Calculations on CaMgPH (#166) (-1% biaxial strain in the (0001) plane) with r2SCAN yield an electron effective mass m* of 0.52 mₑ. With r²SCAN+D3(BJ), we obtain for trippkeite copper(II) metaarsenite (-1.5% biaxial strain in the (110) plane) (remark: doubtful) an electron effective mass m* of 2.91 mₑ. With vdW-DF3-opt2, we obtain for HfZr2S3Se3 (#156) an electron effective mass m* of 0.53 mₑ. With r2SCAN, we obtain for BaVSbO6 (#149) an electron effective mass m* of 1.08 mₑ.